Compound, Symmetry, System, Functional, Remark, Result
CuZn₂GaTe₄, "I4̄2m, No. 121", -, HSE06+D3, -, volume 27 A^3/atom
ZrGa₄, "P4/mmm, No. 123", -, r²SCAN, -, bulk modulus B0 94 GPa
MgSe₂, "R3̄m, No. 166", +1.2% biaxial strain in the (0001) plane, SCAN, -, strain energy per atom 1.943 meV/atom; average in-plane stress (σxx + σyy)/2 (tensile > 0) 1.136 GPa
Ce₂RuZn₄, "P4/nmm, No. 129", -, r²SCAN, -, magnitude of the Zn quadrupole coupling constant 11.6 MHz; position of the highest-frequency peak in the zinc NQR spectrum 3.27 MHz
Tl3TaO4, P63, -, r²SCAN, -, ε∞ 3.76; lowest optical phonon frequency ω_opt(Γ) 23 1/cm; frequency of the highest optical mode at the Γ point (LO–TO splitting included) 831 1/cm
Fe₂Rh₄ZnAl, "P4/mmm, No. 123", -, r²SCAN, -, principal EFG component Vzz at the Al site -0.03 ×10²¹ V/m²
Hf₂Ni₂Ir, "P4/mbm, No. 127", -, r²SCAN, -, ε′(633 nm) -3.5; absorptive part ε2 of the complex permittivity for 633 nm light 16
BaPt₄Al₄, "I4/m, No. 87", "(0 0 1) surface plane, 9.2 Å film", HSE06, -, calculated band gap 0.0 eV
Si₂N₂O(110) (Cmc2₁)/Ca₂Sn(100) (Pnma) interface, -, -, r2SCAN+rVV10, -, interfacial work of separation 2.56 J/m2; minimum atom–atom distance between film and substrate 2.41 Å; interface dipole 1.27 eV
Zr₂Ir₃Pt₃, "Pmmm, No. 47", (1 1 1) surface plane, PBEsol, -, work function 4.6 eV
ordered CaTe₀.₂Se₀.₈, "Immm, No. 71", at 1 GPa, HSE06, -, calculated band gap 2.6 eV
CaPd₂F₆, "C2/c, No. 15", -, r2SCAN + SOC, "The undoped crystal's own electrons and holes change the coefficient by 10 μV/K or more up to 10¹⁹ per cm³ at 900 K, and the second set's often at heavier doping and lower temperature too. Those values hang on the gap, and on giving electrons and holes the same relaxation time. r2SCAN usually makes a gap too narrow. HSE06 gives these bands a gap of 2.71 eV", 600 K conductivity-to-relaxation-time ratio (undoped) 0.0012 ×10¹⁸ per Ω m s; 900 K conductivity-to-relaxation-time ratio (undoped) 0.040 ×10¹⁸ per Ω m s